[derived from the RPA on the spins' coupling (on r2SCAN+U's orbitals)] CoC2PO4NH6 (P-1, No. 2) (remark: too small to rank the orders): lead of the best antiparallel order over parallel spins by the RPA = 4 meV per magnetic atom